According to B3LYP, beta-manganese dioxide in P4₂/mnm, tetragonal has a volume of the unit cell of 55.98 Å³, a number of atoms in the cell of 6 and a volume per atom of 9.330 Å³.
According to SevenNet-0 (machine-learned potential), Ag₂SiS₃ in P2₁/c, monoclinic has a volume of the unit cell (24 atoms) of 541.1 Å³.
At the PET-MAD-S 1.6 (machine-learned potential) level, InGaAs₂ in Pmn2₁, orthorhombic shows a volume of the unit cell of 204.7 Å³ and a number of formula units Z of 2.
At the r2SCAN meta-GGA level, Cs2GaAlH4 in P21/m shows a volume of the unit cell (16 atoms) of 370.7 Å³.